Q: What does r2SCAN+rVV10 give for orthorhombic CsPSeS2 (Immm)?
A: The specific heat cv at 298 K is 0.361 J/(g K).

Task: estimate the r2SCAN result for orthorhombic BeGeN2 (Pna21).
Answer: specific heat cv at 298 K 0.528 J/(g K)

Q: What does r2SCAN+rVV10 give for triclinic UH12C8O6 (P-1)?
A: The specific heat cv at 298 K is 0.594 J/(g K).

Q: What does r2SCAN+rVV10 give for rhombohedral ScH2Br (R-3m)?
A: The specific heat cv at 298 K is 0.451 J/(g K).

Q: What does r2SCAN+rVV10 give for tetragonal Ag2CdGeTe4 (I-4)?
A: The specific heat cv at 298 K is 0.213 J/(g K).

Q: What does r2SCAN+rVV10 give for monoclinic ordered Rb1.5Na0.5ThS3 (C2/m)?
A: The specific heat cv at 298 K is 0.303 J/(g K).

Task: estimate the r2SCAN result for monoclinic NaGeSbO5 (C2/c).
Answer: specific heat cv at 298 K 0.495 J/(g K)

Task: estimate the r2SCAN result for trigonal BaZnO2 (P3121).
Answer: specific heat cv at 298 K 0.368 J/(g K)

Q: What does r2SCAN+U give for orthorhombic ZnVO3 (Pnma)?
A: The specific heat cv at 298 K is 0.587 J/(g K).

Q: What does r2SCAN give for rhombohedral ErOF?
A: The specific heat cv at 298 K is 0.305 J/(g K).

Task: estimate the r2SCAN+U result for monoclinic LiMnF4 (P21/c).
Answer: specific heat cv at 298 K 0.893 J/(g K)

Q: What does r2SCAN give for hexagonal tungsten bronze-type AlF3?
A: The specific heat cv at 298 K is 0.876 J/(g K).

Q: What does r2SCAN+U give for tetragonal Cs3NiF7 (P4/mbm)?
A: The specific heat cv at 298 K is 0.401 J/(g K).

Task: estimate the r2SCAN+U result for Mg2CrWO6 (P1).
Answer: specific heat cv at 298 K 0.483 J/(g K)

Task: estimate the r2SCAN+rVV10 result for orthorhombic HoSI (Pmmn).
Answer: specific heat cv at 298 K 0.219 J/(g K)

Task: estimate the r2SCAN+rVV10 result for tetragonal AgAuAl2Te4 (I-4).
Answer: specific heat cv at 298 K 0.217 J/(g K)

Q: What does r2SCAN+U give for rhombohedral Ag2MnTeO6 (R3)?
A: The specific heat cv at 298 K is 0.389 J/(g K).

Task: estimate the r2SCAN+U result for Ba2FeGe2O7 (P-421m).
Answer: specific heat cv at 298 K 0.400 J/(g K)

Task: estimate the r2SCAN result for monoclinic BaAg2SiSeS3 (Cm).
Answer: specific heat cv at 298 K 0.328 J/(g K)

Task: estimate the r2SCAN result for cuspidine-type La4Ga2O9.
Answer: specific heat cv at 298 K 0.365 J/(g K)

Task: estimate the r2SCAN result for orthorhombic Pb(OH)I (Pnma).
Answer: specific heat cv at 298 K 0.225 J/(g K)

Q: What does r2SCAN+rVV10 give for monoclinic ordered AgInTe1.5S0.5 (C2)?
A: The specific heat cv at 298 K is 0.223 J/(g K).

Q: What does r2SCAN give for rhombohedral CsUO2(NO3)3 (R-3c)?
A: The specific heat cv at 298 K is 0.442 J/(g K).

Task: estimate the r2SCAN+U result for orthorhombic V3O5F (Pmn21).
Answer: specific heat cv at 298 K 0.671 J/(g K)